Calculated properties

amorphous In74Sn20Si6 oxide
functional: r2SCAN+rVV10
remark: a learned potential made the glass
density: 6.590 g/cm³
Young's modulus: 106.434 GPa
mean coordination of the cations: 5.599
mean bond length: 2.119 Å
formation energy: -1.854 eV/atom

CrNb15O13 (P4/mmm, no. 123)
functional: r2SCAN
density: 7.43 g/cm³
energy above competing phases: 24 meV/atom
cohesive energy: 6.69 eV/atom
states at Fermi level: 0.39 per eV per atom

MnFe3Si2 (P-3m1, no. 164)
functional: r2SCAN
density: 7.27 g/cm³
cohesive energy: 4.65 eV/atom
states at Fermi level: 0.425 per eV per atom

FeCoNi3 (Cmcm, no. 63)
functional: r2SCAN
density: 8.93 g/cm³
energy above competing phases: 25 meV/atom
cohesive energy: 4.75 eV/atom
states at Fermi level: 0.60 per eV per atom

beta-BBO (BaB2O4)
functional: r2SCAN
density: 3.83 g/cm³
energy above competing phases: 8 meV/atom
cohesive energy: 6.58 eV/atom
lab value: density = 3.85 g/cm³ (β, calculated from X-ray cell, X-ray diffraction)

Sn2WO7 (P21, no. 4)
functional: r2SCAN+rVV10
density: 7.42 g/cm³
energy above competing phases: 27 meV/atom
cohesive energy: 5.60 eV/atom

La2NF (I41/amd)
functional: r2SCAN
density: 7.12 g/cm³
cohesive energy: 5.56 eV/atom
states at Fermi level: 0.539 per eV per atom

TaNbMo8 (P4/n, no. 85), m/n superlattice, m = 2, n = 2
functional: r2SCAN
density: 10.74 g/cm³
mean distance to the nearest neighbour: 2.739 Å
lattice constant a: 7.121 Å
lattice constant c: 6.349 Å
mean distance from Ta to its 8 nearest neighbours: 2.775 Å
mean distance from Nb to its 8 nearest neighbours: 2.774 Å

Y2O3-ZrO2 glass (48.1 mol% Y2O3, balance ZrO2)
functional: r2SCAN+rVV10
remark: a learned potential made the glass
density: 5.312 g/cm³
Young's modulus: 118.519 GPa
mean coordination of the cations: 6.365
mean bond length: 2.234 Å
formation energy: -3.784 eV/atom

CaPtAs (P-6m2)
functional: r2SCAN
density: 8.047 g/cm³
mean distance to the nearest neighbour: 2.692 Å
lattice constant a: 4.223 Å
lattice constant c: 4.142 Å
mean distance from the Ca site to its 12 nearest neighbours: 3.199 Å

Sc8Si4TeSe3 (R-3m, no. 166)
functional: r2SCAN
density: 4.075 g/cm³
mean distance to the nearest neighbour: 2.722 Å
lattice constant a: 7.780 Å
lattice constant c: 19.51 Å
mean distance from Te to its 6 nearest neighbours: 2.891 Å
mean distance from Se to its 6 nearest neighbours: 2.833 Å

Ge2(BF4)F3 (Pnma, no. 62)
functional: r2SCAN+rVV10
density: 3.57 g/cm³

AlWO4 (C2/m, no. 12)
functional: r2SCAN+U
density: 7.67 g/cm³
energy above competing phases: -18 meV/atom
lab value: density = 7.69 g/cm³ (single crystal)

Sr2CoO4 (P21/c)
functional: r2SCAN
density: 4.75 g/cm³
energy above competing phases: -8 meV/atom
cohesive energy: 5.12 eV/atom

amorphous Si56Mg38Al6 oxide
functional: r2SCAN+rVV10
remark: a learned potential made the glass
density: 2.73 g/cm³

Si0.63La0.37OxNy glass (N/(N+O) = 0.22)
functional: r2SCAN+rVV10
remark: a learned potential made the glass
density: 4.34 g/cm³

ZnGa2SnN4 (Pmn21, no. 31)
functional: r2SCAN
density: 6.37 g/cm³
energy above competing phases: 10 meV/atom
cohesive energy: 4.06 eV/atom

CoTi2WN5 (Pmn21)
functional: r2SCAN
density: 7.60 g/cm³
cohesive energy: 6.13 eV/atom

non-crystalline B25Co20Fe55
functional: r2SCAN
remark: a learned potential made the glass
density: 7.491 g/cm³
mean coordination: 12.17
mean bond length: 2.435 Å
formation energy: -0.009 eV/atom

CoIn (P6/mmm, no. 191)
functional: r2SCAN
density: 8.13 g/cm³
energy above competing phases: 25 meV/atom
cohesive energy: 3.55 eV/atom
states at Fermi level: 0.53 per eV per atom

Ti3SnO8 (P-43m, no. 215)
functional: HSE06
density: 5.608 g/cm³
mean distance to the nearest neighbour: 1.989 Å
lattice constant a: 4.871 Å
mean distance from the Ti site to its 8 nearest neighbours: 2.097 Å

CaCd(CO3)2 (R-3, no. 148)
functional: r2SCAN
density: 3.81 g/cm³
energy above competing phases: 0 meV/atom
cohesive energy: 5.51 eV/atom

body-centered cubic Mo, (110)-plane biaxial strain: +0.8%
functional: r2SCAN
density: 10.10 g/cm³
mean distance to the nearest neighbour: 2.723 Å
shortest distance from Mo to its first shell of neighbours: 2.723 Å
longest distance from Mo to its first shell of neighbours: 2.750 Å
strain normal to the (110) plane: -0.693 %
lab value: unstrained Mo (bcc, Im-3m): density = 10.2 g/cm³ (298 K)

Ag4Hg4V3O12(AsO4) (Pm, no. 6)
functional: r2SCAN
density: 7.17 g/cm³
energy above competing phases: 21 meV/atom
cohesive energy: 3.99 eV/atom